First-principles data

[r2SCAN] Ag5Mg2 (C2/c, #15): G = 26.5 GPa, Young modulus = 71.8 GPa, negative ratio of transverse to axial strain = 0.36, calculated density = 7.93 g/cm^3, incompressibility K = 84.1 GPa, A^U = 0.98